Compound & Space group & System & Theory & Remark & Lattice thermal conductivity along the most conductive direction at 300 K (BTE, r2SCAN+U) [W/mK] & Average κL at 300 K without isotope scattering (r2SCAN+U, phonon BTE) [W/mK] & Lattice thermal conductivity along the a axis at 300 K from the Boltzmann transport equation with r2SCAN+U [W/mK] & r2SCAN+U phonon thermal conductivity in the b direction at 300 K from the Boltzmann transport equation [W/mK] & κph ∥ c (300 K, BTE, r2SCAN with Hubbard U) [W/mK] \\
\hline
NiCu₂SiO₅ & C2/c, no. 15 & temperature: 300 & r²SCAN+U & without scattering by spins & 3.63 & 2.61 & 2.26 & 1.89 & 3.41 \\
K₂Cu₂Se₃O₉ & C2/m, no. 12 & temperature: 300 & r²SCAN+U & without scattering by spins & 2.62 & 1.44 & 0.99 & 2.62 & 0.70 \\